Crystal & Space group & Theory & Result \\
\hline
Hf$_2$OsV$_3$ & R-3m, rhombohedral & SCAN & volume of the conventional unit cell (hexagonal axes, Z = 3) 284.4 Å³ \\
Br$_3$FeLa$_3$ & P2$_1$/m, monoclinic & r²SCAN+rVV10 & unit cell volume (14 atoms) 441.4 Å³ \\
CGe$_5$ & P-6m2, hexagonal & HISS & cell volume 224.3 Å³; number of atoms in the cell 12; volume per atom 18.69 Å³ \\
BaPbZr2O6 & P4/mmm & DFT-PBEsol & volume of the unit cell 144.7 Å³; number of atoms in the cell 10; volume per atom 14.47 Å³ \\